We ran LDA on rhombohedral GeIn₂Te₄ (space group R3m) and found that its unit cell volume (hexagonal axes, 21 atoms) is 597.9 Å³ and its volume per atom is 28.47 Å³.
When C16H11ITe (space group P1) is calculated with r2SCAN+D3(BJ), the cell volume (29 atoms) is 348.4 Å³.
When tetragonal BaCuTe₂ (space group P4/nmm) is calculated with r2SCAN, the volume of the unit cell (Z = 2) is 248.7 Å³.
We ran r2SCAN+rVV10 on orthorhombic BaCrUO₇ (space group Cmcm) and found that its volume of the unit cell (Z = 4) is 528.0 Å³.
When CsNaTa2O6 (space group Fm-3m) is calculated with PBEsol, the volume of the unit cell (40 atoms) is 523.3 Å³.
When hexagonal BaAgP (space group P6₃/mmc) is calculated with r2SCAN+rVV10, the unit cell volume is 154.3 Å³, the number of atoms in the cell is 6 and the volume per atom is 25.71 Å³.
When rhombohedral MgIn₂SiO₆ (space group R3) is calculated with WC, the cell volume V (hexagonal axes) is 316.5 Å³, the number of atoms in the cell is 30 and the volume per atom is 10.55 Å³.
We ran r2SCAN on monoclinic Li₆Rh₄Pt₈Ge₃Si₃ (space group C2/m) and found that its conventional cell volume is 624.0 Å³ and its number of formula units Z is 2.
When rhombohedral Ba₂AuO₂I (space group R-3m) is calculated with BEEF-vdW, the volume of the unit cell (hexagonal axes) is 541.2 Å³ and the number of formula units Z is 3.
We ran rigid-ion Morse (force field) on Ruddlesden-Popper Sr₂TiO₄ (space group I4/mmm) and found that its unit cell volume is 193.8 Å³ and its number of atoms in the cell is 14.
We ran r2SCAN on cubic Ba₂Si (space group Fm-3m) and found that its unit cell volume (12 atoms) is 516.3 Å³.
We ran HSE06 on rutile TiO₂ and found that its unit cell volume (6 atoms) is 61.78 Å³.